{"compound": "Ti4RuAg", "space_group": "P4/mmm", "method": "r2SCAN", "total magnetic moment [μB/formula unit]": 0.00}
{"compound": "Sr2Fe2O5", "space_group": "Pnma", "method": "r²SCAN+U", "total magnetic moment [μB/formula unit]": 0.00}